First-principles data

BC₂P (No. 25) | PET-OMAD-S (machine-learned potential) | cell volume V (4 atoms) 32.94 Å³
Na₂HgO₂ (sodium mercury oxide) (No. 139) | LDA | conventional cell volume 142.4 Å³ | number of atoms in the cell 10
Sr₂CuCrO₃S (No. 129) | r²SCAN+rVV10 | volume of the conventional unit cell (16 atoms) 230.4 Å³ | volume per atom 14.40 Å³
Na₂Fe₃O₆ (sodium iron oxide) (No. 2) | r2SCAN | unit cell volume (11 atoms) 125.2 Å³
Cs₈AgAu₃Bi₄ intermetallic (No. 12) | PBEsol+D3 | cell volume 1256 Å³ | number of atoms in the cell 32
Ti2Fe2RuIrGa2 (P-4m2) | r2SCAN | cell volume V 106.2 Å³ | number of atoms in the cell 8
ZnCrSi4O10 (P4/ncc) | SevenNet-0 (machine-learned potential) | cell volume (64 atoms) 803.8 Å³ | volume per atom 12.56 Å³
Zr₄FeCo intermetallic (No. 97) | r2SCAN | volume of the conventional unit cell (Z = 2) 224.9 Å³